{"formula": "rhombohedral Mn2TiSnO6", "sg": "R3", "xc": "r2SCAN+U shifted to the HSE06 gap", "refractive index in the long-wavelength limit": 2.14, "electronic dielectric constant": 4.58, "RI at 589 nm": 2.22, "Δn (long-wavelength limit)": 0.055, "Δn at 589 nm": 0.064, "Abbe value": 17}
{"formula": "monoclinic Ca2AgWO6", "sg": "P21/c", "xc": "r2SCAN shifted to the HSE06 gap", "refractive index in the long-wavelength limit": 2.66, "electronic dielectric constant": 7.05, "RI at 589 nm": 2.18, "Δn (long-wavelength limit)": 0.309, "Δn at 589 nm": 0.230, "photon energy hν at the 1 per micron onset of direct absorption [eV]": 1.64}
{"formula": "tetragonal ZrGeMoO6", "sg": "P42nm", "xc": "r2SCAN+U shifted to the HSE06 gap", "refractive index in the long-wavelength limit": 2.26, "electronic dielectric constant": 5.10, "RI at 589 nm": 2.25, "Δn (long-wavelength limit)": 0.110, "Δn at 589 nm": 0.031, "photon energy hν at the 1 per micron onset of direct absorption [eV]": 1.87}
{"formula": "triclinic BiAuS2", "sg": "P1", "xc": "r2SCAN+rVV10 shifted to the HSE06 gap", "refractive index in the long-wavelength limit": 3.11, "electronic dielectric constant": 9.66, "RI at 589 nm": 3.81, "Δn (long-wavelength limit)": 0.122, "Δn at 589 nm": 0.203, "photon energy hν at the 1 per micron onset of direct absorption [eV]": 1.93}
{"formula": "trigonal MgGaIO6", "sg": "P-31c", "xc": "r2SCAN shifted to the HSE06 gap", "refractive index in the long-wavelength limit": 1.85, "electronic dielectric constant": 3.41, "RI at 589 nm": 1.87, "Δn (long-wavelength limit)": 0.064, "Δn at 589 nm": 0.065, "Abbe value": 46}
{"formula": "rhombohedral NaSr3TaS6", "sg": "R-3c", "xc": "r2SCAN shifted to the HSE06 gap", "refractive index in the long-wavelength limit": 2.53, "electronic dielectric constant": 6.39, "RI at 589 nm": 3.04, "Δn (long-wavelength limit)": 0.087, "Δn at 589 nm": 0.317, "photon energy hν at the 1 per micron onset of direct absorption [eV]": 2.20}
{"formula": "triclinic Ca2LaCu2GaO7", "sg": "P1", "xc": "r2SCAN shifted to the HSE06 gap", "refractive index in the long-wavelength limit": 2.16, "electronic dielectric constant": 4.66, "RI at 589 nm": 2.30, "Δn (long-wavelength limit)": 0.348, "Δn at 589 nm": 0.493, "photon energy hν at the 1 per micron onset of direct absorption [eV]": 3.06}
{"formula": "Ba2(CN2)Cl2", "sg": "C2/m", "xc": "r2SCAN+rVV10 shifted to the HSE06 gap", "refractive index in the long-wavelength limit": 1.77, "electronic dielectric constant": 3.12, "RI at 589 nm": 1.80, "Δn (long-wavelength limit)": 0.222, "Δn at 589 nm": 0.244, "Abbe value": 37}
{"formula": "tetragonal Rb2PuO4", "sg": "I4/mmm", "xc": "r2SCAN shifted to the HSE06 gap", "refractive index in the long-wavelength limit": 1.92, "electronic dielectric constant": 3.69, "RI at 589 nm": 1.98, "Δn (long-wavelength limit)": 0.002, "Δn at 589 nm": 0.036, "photon energy hν at the 1 per micron onset of direct absorption [eV]": 3.74}
{"formula": "monoclinic Y2MgVO6", "sg": "C2/m", "xc": "r2SCAN+U shifted to the HSE06 gap", "refractive index in the long-wavelength limit": 2.06, "electronic dielectric constant": 4.24, "RI at 589 nm": 2.11, "Δn (long-wavelength limit)": 0.098, "Δn at 589 nm": 0.114, "Abbe value": 31}
{"formula": "monoclinic Rb2ZnSeS", "sg": "P21/m", "xc": "r2SCAN+rVV10 shifted to the HSE06 gap", "refractive index in the long-wavelength limit": 1.97, "electronic dielectric constant": 3.90, "RI at 589 nm": 2.09, "Δn (long-wavelength limit)": 0.225, "Δn at 589 nm": 0.352, "photon energy hν at the 1 per micron onset of direct absorption [eV]": 2.32}
{"formula": "monoclinic Rb3Pb2PuS6", "sg": "C2/m", "xc": "r2SCAN+rVV10 shifted to the HSE06 gap", "refractive index in the long-wavelength limit": 2.67, "electronic dielectric constant": 7.11, "RI at 589 nm": 2.54, "Δn (long-wavelength limit)": 0.462, "Δn at 589 nm": 0.183, "photon energy hν at the 1 per micron onset of direct absorption [eV]": 0.80}
{"formula": "triclinic C4H20MnN4O18V6", "sg": "P-1", "xc": "r2SCAN+U+rVV10 shifted to the HSE06 gap", "refractive index in the long-wavelength limit": 1.94, "electronic dielectric constant": 3.77, "RI at 589 nm": 2.02, "Δn (long-wavelength limit)": 0.119, "Δn at 589 nm": 0.160, "Abbe value": 14}
{"formula": "monoclinic PbIn2UCl8", "sg": "P2/m", "xc": "r2SCAN+rVV10 shifted to the HSE06 gap", "refractive index in the long-wavelength limit": 1.96, "electronic dielectric constant": 3.86, "RI at 589 nm": 2.06, "Δn (long-wavelength limit)": 0.175, "Δn at 589 nm": 0.253, "photon energy hν at the 1 per micron onset of direct absorption [eV]": 2.41}
{"formula": "monoclinic KGaTi2O6", "sg": "C2/c", "xc": "r2SCAN shifted to the HSE06 gap", "refractive index in the long-wavelength limit": 1.84, "electronic dielectric constant": 3.37, "RI at 589 nm": 1.88, "Δn (long-wavelength limit)": 0.059, "Δn at 589 nm": 0.064, "Abbe value": 30}
{"formula": "monoclinic Na2Ba3Cr4F20", "sg": "P21/c", "xc": "r2SCAN+U shifted to the HSE06 gap", "refractive index in the long-wavelength limit": 1.52, "electronic dielectric constant": 2.30, "RI at 589 nm": 1.53, "Δn (long-wavelength limit)": 0.011, "Δn at 589 nm": 0.011, "Abbe value": 73}